PET-OMAD-S (machine-learned potential) gives Nb8Pb [I4/mmm] a unit cell volume (18 atoms) of 329.3 Å³ and a volume per atom of 18.29 Å³.
DFT (r2SCAN) predicts that Bi2K3O12V3 [C2/c] has a cell volume of 1264 Å³ and a number of formula units Z of 4.
DFT-PBEsol predicts that dizirconium silicide (Zr2Si) [Pnma] has a unit cell volume of 230.6 Å³, a number of formula units Z of 4 and a volume per atom of 19.22 Å³.
hybrid DFT (HSE06) gives LaNi2TiZn [I-4m2] a cell volume V of 174.8 Å³ and a number of formula units Z of 2.
PBE+U predicts that Mn3O4V [Pm-3m] has a cell volume of 89.92 Å³ and a number of atoms in the cell of 8.
DFT (r2SCAN) predicts that IrTa8Ti2 [C2/m] has a unit cell volume (Z = 2) of 381.0 Å³.
DFT (r2SCAN) predicts that B8CoV [P2_1/c] has a volume of the conventional unit cell of 149.4 Å³ and a number of atoms in the cell of 20.
DFT (r2SCAN) predicts that ordered Cu2CdSi0.5Ge0.5Se2Te2 [P1] has a unit cell volume of 407.4 Å³, a number of atoms in the cell of 16 and a volume per atom of 25.46 Å³.
DFT (r2SCAN) predicts that ordered In0.5Al0.5P [P-4m2] has a unit cell volume (4 atoms) of 91.86 Å³.
r2SCAN+rVV10 predicts that Bi2SrZn [I4/mmm] has a unit cell volume of 468.5 Å³, a number of formula units Z of 4 and a volume per atom of 29.28 Å³.
DFT (r2SCAN) predicts that Cd4SSe3 [P3m1] has a unit cell volume of 223.7 Å³, a number of formula units Z of 1 and a volume per atom of 27.97 Å³.
DFT (r2SCAN) gives In4S3Si [Fmmm] a unit-cell volume of 697.9 Å³ and a number of formula units Z of 4.
DFT (LDA) predicts that Y3O4I [P4/mmm] has a conventional cell volume (Z = 1) of 135.3 Å³ and a volume per atom of 16.91 Å³.
AM05 predicts that PbZnS2 [R-3m] has a unit cell volume (hexagonal axes, Z = 3) of 245.4 Å³ and a volume per atom of 20.45 Å³.
r2SCAN+rVV10 gives CrGa2S4 [P-3m1] a volume of the unit cell of 141.4 Å³, a number of formula units Z of 1 and a volume per atom of 20.20 Å³.
rev-vdW-DF2 gives NiGeSe2 [P4/nmm] a cell volume of 167.7 Å³ and a number of atoms in the cell of 8.
rVV10 gives MoSnTe4 [Cm] a conventional cell volume of 362.1 Å³, a number of atoms in the cell of 12 and a volume per atom of 30.17 Å³.
DFT (r2SCAN) gives CaHf2Rh3 [P4/mmm] a cell volume V of 110.2 Å³ and a number of formula units Z of 1.
hybrid DFT (HSE06) gives ordered GeSe0.5S0.5 [R-3m] a unit cell volume (hexagonal axes, 12 atoms) of 250.7 Å³.
DFT-PBE gives ferroelectric LN a unit-cell volume (hexagonal axes, 30 atoms) of 326.1 Å³.
DFT-PBE gives BaSrHfZrO6 [Pmmm] a unit-cell volume of 146.8 Å³ and a number of formula units Z of 1.
r2SCAN+rVV10 predicts that Ba2GeI6 [P31m] has a cell volume (9 atoms) of 351.2 Å³.
BLYP gives BPd [I4/mmm] a unit cell volume of 113.9 Å³ and a number of atoms in the cell of 8.
DFT (r2SCAN) predicts that Na2Ca3H2(PO4)2 [P21/c] has a volume of the conventional unit cell (34 atoms) of 484.5 Å³.